Simulation summary

DFT (r2SCAN) run on Cl6 Tl2 W1 [I4/mmm] finished: tensile strain at the peak stress = 7 %, ideal tensile strength along a cube axis = 1.17 GPa